Task: estimate the optB86b-vdW result for TaNi2Si2 (space group I4/mmm).
Answer: unit cell volume (10 atoms) 128.2 Å³

Q: What does DFT (PBE) give for orthorhombic HoB2C (space group Pbam, #55)?
A: The unit cell volume is 169.9 Å³ and the number of atoms in the cell is 16.

Task: estimate the DFT (r2SCAN) result for hexagonal AlZr4C2Se (space group P-6m2, #187).
Answer: unit cell volume 135.8 Å³, number of atoms in the cell 8 and volume per atom 16.97 Å³

Q: What does B3LYP give for C15 LaPt2 (space group Fd-3m)?
A: The unit cell volume is 502.6 Å³ and the number of atoms in the cell is 24.

Q: What does DFT (LDA) give for rhombohedral B2NSb (space group R3m, #160)?
A: The unit cell volume (hexagonal axes, 12 atoms) is 140.4 Å³.

Q: What does r2SCAN+rVV10 give for hexagonal Zr3InN2 (space group P6_3/mmc, #194)?
A: The unit cell volume is 185.8 Å³ and the number of atoms in the cell is 12.

Q: What does SOGGA give for tetragonal Al4Cu3Rh (space group P4/mmm, #123)?
A: The unit cell volume is 103.3 Å³, the number of formula units Z is 1 and the volume per atom is 12.91 Å³.

Q: What does DFT (LDA) give for AgAlSeTe (space group Cc)?
A: The unit cell volume is 415.6 Å³ and the number of formula units Z is 4.

Q: What does DFT (r2SCAN) give for tetragonal Sn4Rh4Ca3Sr (space group I4mm, #107)?
A: The unit cell volume is 573.7 Å³ and the number of formula units Z is 2.

Task: estimate the SevenNet-l3i5 (machine-learned potential) result for cubic perovskite MgKF3.
Answer: unit cell volume 66.54 Å³ and number of atoms in the cell 5

Task: estimate the DFT (r2SCAN) result for LiTaF6 (space group R-3).
Answer: unit cell volume (hexagonal axes) 317.8 Å³ and number of atoms in the cell 24

Task: estimate the hybrid DFT (HSE06) result for TiIrAl5 (space group P4/mmm).
Answer: unit cell volume 112.8 Å³ and number of formula units Z 1

Q: What does DFT (r2SCAN) give for tetragonal CuZrGe2 (space group P4/nmm, #129)?
A: The unit cell volume (Z = 2) is 131.8 Å³ and the volume per atom is 16.48 Å³.

Task: estimate the r2SCAN+rVV10 result for tetragonal Ni3WTi4 (space group P4/mmm, #123).
Answer: unit cell volume 111.2 Å³, number of atoms in the cell 8 and volume per atom 13.90 Å³

Task: estimate the DFT (r2SCAN) result for Au10In3 (space group P63/m).
Answer: unit cell volume 475.0 Å³, number of atoms in the cell 26 and volume per atom 18.27 Å³

Q: What does r2SCAN+rVV10 give for Cu2O (space group Pn-3m)?
A: The unit cell volume is 75.65 Å³ and the number of atoms in the cell is 6.